When Sr₂PtSbN (P4/mmm, No. 123) is calculated with r2SCAN+rVV10, the real part of the dielectric function at 633 nm is 2.7 and the imaginary relative permittivity (2nk) at 633 nm is 4.3.
We ran r2SCAN+rVV10 shifted to the HSE06 gap on C₁₅H₁₂Br₂N₂O₃ (Cc, No. 9) and found that its refractive index extrapolated to infinite wavelength is 1.89, its ion-clamped dielectric constant is 3.58, its refractive index at 589 nm is 1.99, its birefringence Δn at long wavelengths is 0.518, its Δn at 589 nm is 0.653 and its Abbe no. is 9.7.
When SrCuTaS₄ (P2₁/m, No. 11) is calculated with hybrid DFT (HSE06), the calculated electronic band gap is 2.95 eV.
We ran DFT (r2SCAN) on the (20-21) surface of InAl2N3 (P63mc) (remark: may be polar) and found that its specific surface energy is 1.82 J/m2.
We ran r2SCAN+rVV10 and r2SCAN on CdIn₄P₄Se (R3m, No. 160) and found that its electron polaron coupling constant α is 0.149, its electron polaron stabilization energy is 5.5 meV, its conduction-band polaron mass is 0.080 mₑ, its Frohlich coupling strength for holes is 0.407, its polaronic binding energy of a hole is 15 meV and its hole-polaron mass m_pol is 0.72 mₑ.
We ran r2SCAN + spin-orbit coupling on BaSbSe₂F (P-1, No. 2) (remark: The undoped crystal's own electrons and holes change the coefficient by 10 μV/K or more up to 10¹⁸ per cm³ at 900 K, and the second set's often at heavier doping and lower temperature too. Those values hang on the gap, and on giving electrons and holes the same relaxation time. r2SCAN usually makes a gap too narrow. HSE06 gives these bands a gap of 1.77 eV) and found that its undoped electrical conductivity over relaxation time at 900 K is 0.0035 ×10¹⁸ per Ω m s.
When CsCr₅S₈ (C2/m, No. 12) (at 300 K) is calculated with DFT (r2SCAN), the κ_lat (a axis) is 4.4 W m-1 K-1, the κL,b is 14 W m-1 K-1 and the κph ∥ c is 3.7 W m-1 K-1.
We ran r2SCAN+rVV10 on Pt (111) bonded to CuAl2-structured Ni₂B (112) and found that its work of interfacial separation per unit area is 4.07 J/m2 and its interfacial separation is 1.75 Å.
We ran PET-OMAD-S (machine-learned potential) on InAl2PAs2 (P3m1) and found that its bulk modulus B is 66 GPa.
When ZrTi7N8 (Fm-3m) is calculated with DFT (r2SCAN), the position of the reflectivity dip is 420 nm and the R at the reflectance dip is 10 %.
We ran r2SCAN+U on Cr₄O(PO₄)₂ (P2₁/c, No. 14) and found that its energy offset ΔE to the next same-spin valence band is 0.00 eV.
When a neutral vacant O site in CaHf(BO₃)₂ (R-3, No. 148) (O-rich) is calculated with DFT (r2SCAN), the ΔEf is 6.75 eV.
When Ti₆NbIr₅ (Immm, No. 71) is calculated with DFT (r2SCAN), the mean interband ε″ (800–2500 nm) is 42.
We ran r2SCAN+U on FrCrV2O7 (P2/c) and found that its magnetic moment on the chromium atom is 2.38 μ_B and its magnetic moment on the vanadium atom is 0.07 μ_B.
We ran DFT (r2SCAN) on Pd3Ag2Ga (Cmmm) and found that its first-neighbor distance r(Pd–Ga) is 2.60 Å and its first-neighbor distance r(Pd–Ag) is 2.69 Å.
When CaMn₂O₆ (C2/m, No. 12) is calculated with r2SCAN + spin-orbit coupling, the MCA constant is 0.15 MJ/m³ and the E_MCA is 0.048 meV per magnetic atom.
We ran HSE06 + spin-orbit coupling on electrons in chalcopyrite MgSiAs₂ and found that its thermopower S with 1e+18 carriers/cm³ at 900 K is -537 μV/K, its thermopower S with 1e+19 carriers/cm³ at 900 K is -344 μV/K and its thermopower S with 1e+20 carriers/cm³ at 900 K is -186 μV/K.
When TiNbPt₂Si₂ (P2₁/c, No. 14) (2 + 2 superlattice) is calculated with DFT-PBEsol, the heat of formation is -0.98 eV atom⁻¹.
When Fe(SO₄)₂ (R3, No. 146) is calculated with r2SCAN+U, the first-neighbor distance r(S–O) is 1.45 Å and the first-neighbor distance r(Fe–O) is 1.99 Å.
When amorphous S₀.₆₇₈Ge₀.₂₃Te₀.₀₉₂ is calculated with hybrid DFT (HSE06) (remark: a learned potential made the glass), the calculated band gap (tail states excluded) is 2.630 eV.
We ran r2SCAN+rVV10 on Rb₂CdSbH (P2₁/m, No. 11) and found that its atomic volume is 33.4 A^3/atom.
When Y₂AsSe (R-3m, No. 166) is calculated with DFT (r2SCAN), the atomic volume is 24.4 A^3/atom.
When CaPdAu₁₁ (C2/m, No. 12) is calculated with DFT (r2SCAN), the heat of formation is -0.21 eV atom⁻¹.
When Al₂SiS (I-42d, No. 122) is calculated with DFT (r2SCAN), the frequency of the highest phonon mode is 501 cm-1, the highest long-wavelength LO phonon frequency ωLO is 501 cm-1, the average phonon frequency ⟨ω⟩ is 277 cm-1, the Debye temperature from the mean lattice vibrational frequency is 532 K, the width of the widest forbidden frequency range between phonon bands is 12 cm-1 and the zero-point energy (ZPE) is 51.5 meV per atom.